Calculated properties

formula & system & method & EB of the lowest-lying direct exciton [eV] & reflectivity at 589 nm [%] & 589 nm refractive index & experimental value \\
\hline
α-TeO2 & +3% biaxial strain in the (001) plane, other dimensions held & HSE06+BSE & 0.506 & 18.33 & 2.497 & unstrained TeO2 (P41212): refractive index = 2.27 (at 633 nm) \\